Within PBEsol, half-Heusler ScNiSb (ε$_{biax}$ = -0.5% in the (111) plane) is found to have a mean atomic volume of 18 Å³ per atom.
Within PBEsol, AgAl (space group I4$_1$/amd) is found to have a near-Fermi-level density of states (DOS, window half-width ≈ 0.2 eV) of 0.350 states/eV per atom, an average Fermi velocity of 10.05 10⁵ m/s, a Hill shear modulus of 13.74 GPa, a VRH Young's modulus of 39.47 GPa, a C11 of 134.8 GPa and a C12 of 93.50 GPa.
KAlF$_4$ (space group P4/mbm) was studied in HSE06, where its calculated minimum direct band gap equals 9.58 eV.
Within r2SCAN, BaLaCuMnO$_6$ (space group F-43m) is found to have a theoretical density of 6.94 g/cm³ and a cohesive energy of 5.35 eV atom⁻¹.
Within r²SCANh, YAc$_2$O$_4$(N$_3$) (space group Cmmm) is found to have a formation energy of -2.4 eV atom⁻¹.
Within r2SCAN, ordered Ta$_{0.5}$Nb$_{0.5}$NF (space group Pmm2) is found to have a formation energy of -2.0 eV atom⁻¹.
Within r2SCAN, KNa2PO4 (space group I-42m) is found to have a formation energy of -2.4 eV atom⁻¹.
Within r²SCAN+rVV10, SiSe$_2$ (space group P2$_1$/c) is found to have a conduction-band density of states effective mass of 1.03 m0, a minimum directional electron effective mass of 0.48 m0, an electron effective mass in the heaviest direction of 0.80 m0, an energy separation to the next conduction band at the CBM of 0.42 eV, a hole density-of-states effective mass of 3.83 m0 and a minimum eigenvalue of the hole effective-mass tensor of 1.18 m0.